When intermetallic SrPdBi (space group Pnma, no. 62) is calculated with r²SCAN+rVV10, the unit cell volume (Z = 4) is 311.6 Å³.
When TlCuTiS3 (space group Cmc21) is calculated with r²SCAN+rVV10, the unit cell volume is 479.5 Å³ and the number of formula units Z is 4.
We ran PET-OMAD-S (machine-learned potential) on Y5HfN6 (space group C2/m) and found that its unit cell volume is 327.0 Å³ and its number of formula units Z is 2.
When AcCa₂SbO₆ (space group Pc, no. 7) is calculated with r2SCAN, the unit cell volume is 280.2 Å³ and the number of formula units Z is 2.
When InGeI₂Br (space group Cm, no. 8) is calculated with PBEsol, the unit cell volume (20 atoms) is 683.6 Å³ and the volume per atom is 34.18 Å³.
We ran r2SCAN on intermetallic TaNi₂Al (space group P4/mmm, no. 123) and found that its unit cell volume (Z = 1) is 51.40 Å³.
We ran revPBE on ε-Ti2N (space group P42/mnm) and found that its unit cell volume is 75.88 Å³ and its number of atoms in the cell is 6.
When HfZr4In (space group Cmmm) is calculated with vdW-DF3-opt2, the unit cell volume is 264.8 Å³ and the number of atoms in the cell is 12.
We ran PBE on K2MnVCl6 (space group P21/c) and found that its unit cell volume is 489.6 Å³ and its number of atoms in the cell is 20.
We ran rVV10 on AuBrCl (space group P2₁/m, no. 11) and found that its unit cell volume is 164.5 Å³ and its number of formula units Z is 2.
When the lithium silver germanide Li₂AgGe (space group R3̄m, no. 166) is calculated with r²SCAN+rVV10, the unit cell volume (hexagonal axes, 48 atoms) is 720.0 Å³.
We ran LDA on 2H-AlP and found that its unit cell volume (4 atoms) is 80.36 Å³.
When Cs4BeP2 (space group R-3m) is calculated with PET-MAD-S 1.6 (machine-learned potential), the unit cell volume (hexagonal axes, 21 atoms) is 846.6 Å³ and the volume per atom is 40.31 Å³.
We ran r²SCAN+rVV10 on intermetallic Sc₂FeAl₃ (space group R3̄m, no. 166) (remark: doubtful) and found that its unit cell volume (hexagonal axes) is 305.8 Å³, its number of atoms in the cell is 18 and its volume per atom is 16.99 Å³.
We ran PET-OMat-S (machine-learned potential) on intermetallic AgCuPt (space group P3m1, no. 156) and found that its unit cell volume is 45.12 Å³ and its number of atoms in the cell is 3.
We ran MACE-MPA-0 (machine-learned potential) on intermetallic Fe₂Co₃ (space group I4/mmm, no. 139) and found that its unit cell volume is 115.6 Å³ and its number of atoms in the cell is 10.